Computed values

compound	space group	case	theory	remark	surface energy [J/m^2]
angelellite (Fe4O3(AsO4)2)	P-1	(10-2) surface	r2SCAN+U	-	0.70
Lu1 O6 Sc1 Sr3	Cmcm	(1 1 1)-oriented surface	r²SCAN	-	0.80
Ba4 Cu1 Si19 Zn3	R3c	(01-12)-oriented surface	r²SCAN	-	0.90
YMnCo4	I-4m2	(213) surface	r²SCAN	-	2.01
Al1 As1 Ga1 N1	P222_1	(1 1 0)-oriented surface, thickness t = 3.6 Å	LDA	doubtful: it includes the strain energy of another functional's geometry	0.35
Cu2 Fe1 Gd1 Ni2	Cmmm	(0 0 1)-oriented surface	r²SCAN	-	1.85
Al1 B1 Cd1 S4	I-4	(1 0 1)-oriented surface	r2SCAN+rVV10	may be polar	0.58
Pb3 Te1 Zr5	P6_3/mcm	(0001)-oriented surface	r²SCAN	-	1.09
MnC6O6N2H6S2F6	P-1	(0 2 1)-oriented surface, top layer ON, then F	r2SCAN+U+rVV10	-	1.12
Ag1 In1	P2_1/m	(1 0 0)-oriented surface, thickness t = 9.7 Å	PET-OMAD-S (machine-learned potential)	-	0.56
tetragonal platinum(II) oxide	-	(2 1 0)-oriented surface	r2SCAN+rVV10	-	1.43
Ga5 Os2 Si1	Pc	(0 1 0)-oriented surface	r²SCAN	-	1.22
Ag2 Br2 Cl2 Zn1	Pmn2_1	(1 0 0)-oriented surface	r2SCAN+rVV10	-	0.27
Al4 Ge2 Ni1 Sc2	I4/mmm	(0 0 1)-oriented surface, thickness t = 9.3 Å	HSE	doubtful: it includes the strain energy of another functional's geometry	1.13
Sn3 U1	Pm-3m	(1 1 0)-oriented surface	r²SCAN	-	0.73
MgV2O6 (magnesium metavanadate)	C2/c	(0 0 1)-oriented surface, thickness t = 5.4 Å	GGA-PBEsol	-	0.73
Hg1 O6 Sr2 Ta1	P-1	(1 -1 2)-oriented surface	r2SCAN+D3	-	1.00
B1 Co2 Fe1	Pnma	(0 2 1)-oriented surface	r²SCAN	-	2.74
HfTa2Sb	P42/mmc	(102) surface	r2SCAN+rVV10	-	2.02
WSe2 (tungsten diselenide)	P-6m2	(0001)-oriented surface, top layer Se, then W, Se, Se, W, Se and Se	r2SCAN+rVV10	-	0.13
Ti5Pd	Cmmm	(100) surface, 4.4 Å film	SG4	doubtful: it includes the strain energy of another functional's geometry	1.98
Sn2 Te3	Pnma	(0 0 1)-oriented surface	r2SCAN+rVV10	perhaps lowered by a distortion	0.40
Pt1 Rh1 Sr4	C2/c	(0 0 1)-oriented surface, thickness t = 5.6 Å	SevenNet-l3i5 (machine-learned potential)	-	0.12
Tb2PdGe2	C2/m	(31-3) surface	r²SCAN	-	1.14
YTaO4 (yttrium tantalate)	P2_1/c	(0 1 0)-oriented surface, top layer O, then O and YTa	r²SCAN	-	1.14
Cu1 In1 S5 Zn3	C222_1	(0 4 1)-oriented surface	r²SCAN	-	0.60
MnO2	I4/m	(310) surface	r2SCAN+U	may be polar	1.20
Au4 In1 Mg1 Sc2	R-3m	(11-20)-oriented surface, thickness t = 4.7 Å	PET-OMAD-S (machine-learned potential)	-	1.07
As2 Cu2 Zr1	P-3m1	(0001)-oriented surface	r²SCAN	-	0.53
S6 Sb3 Te1	P2_1/m	(1 0 0)-oriented surface	r2SCAN+rVV10	perhaps lowered by a distortion	0.24
C5H4N2O5Pb	P2_1/c	(0 0 1)-oriented surface, top layer H (out of PbH2O), then H (out of PbH2O), O (out of CO2N), H (out of CHON), CON (out of CHON), C3O, CON (out of CO2N), H, PbHO (out of PbH2O), PbHO (out of PbH2O) and H	r2SCAN+rVV10	-	0.38
Cu2 In2 Pd5	P4/mmm	(1 1 0)-oriented surface	r²SCAN	-	1.24